Simulation summary

r²SCAN+rVV10 gives triclinic TaI$_{5}$ (tantalum pentaiodide) (No. 2) a cell volume V of 466.6 Å³ and a number of atoms in the cell of 12.
PET-OMAD-S (machine-learned potential) gives MgReAs2 (R3m) a cell volume (hexagonal axes) of 279.4 Å³ and a number of atoms in the cell of 12.